| formula | space group | theory | remark | result |
|---|---|---|---|---|
| RuCo2NiIrAl5 | Amm2 | r2SCAN | - | unit cell volume (Z = 2) 246.3 Å³ |
| La3LuO6 | R-3 | MACE-MPA-0 (machine-learned potential) | - | unit cell volume (hexagonal axes, Z = 6) 1038 Å³ |
| Pd3Au2Mg | Cmmm, No. 65 | PET-OMat-S (machine-learned potential) | - | unit cell volume 393.1 Å³; number of atoms in the cell 24 |
| CSi4 | R3m, No. 160 | GFN1-xTB (tight binding) | - | unit cell volume (hexagonal axes, Z = 6) 524.6 Å³ |
| Mg5SeS4 | I4/mmm, No. 139 | r2SCAN | - | unit cell volume 364.0 Å³; number of formula units Z 2 |
| Zn2SnGeAs4 | Fmm2, No. 42 | PET-OMat-S (machine-learned potential) | - | unit cell volume (32 atoms) 795.7 Å³ |
| Ag5FCl4 | I4/mmm, No. 139 | GFN1-xTB (tight binding) | - | unit cell volume 438.8 Å³; number of formula units Z 2 |
| ZnIn2SiP4 | I-42m | PBEsol | - | unit cell volume (16 atoms) 350.0 Å³ |
| NaFe2IO6 | R3, No. 146 | r2SCAN | - | unit cell volume (hexagonal axes, 30 atoms) 361.2 Å³; volume per atom 12.04 Å³ |
| RuGaCl6 | R-3, No. 148 | PBEsol | - | unit cell volume (hexagonal axes, Z = 3) 483.8 Å³; volume per atom 20.16 Å³ |
| MgZnSSe | R3m, No. 160 | PET-OMAD-S+D3(BJ) (machine-learned potential) | - | unit cell volume (hexagonal axes, 12 atoms) 260.7 Å³ |
| gallium mononitride | R-3m, No. 166 | PBEsol | - | unit cell volume (hexagonal axes) 142.4 Å³; number of atoms in the cell 12; volume per atom 11.86 Å³ |
| Hg3CdTe4 | P-43m | r2SCAN+rVV10 | - | unit cell volume 277.8 Å³; number of formula units Z 1; volume per atom 34.72 Å³ |
| Bi5Ir2O12 | C2/m, No. 12 | r2SCAN | - | unit cell volume 549.9 Å³; number of atoms in the cell 38; volume per atom 14.47 Å³ |
| ordered Sn0.5Ge0.5S | P4/mmm, No. 123 | PET-OMat-S (machine-learned potential) | - | unit cell volume (4 atoms) 90.69 Å³ |
| LiVO2 | P4/mmm | CHGNet 0.3.0 (machine-learned potential) | not the ground state | unit cell volume (4 atoms) 35.80 Å³ |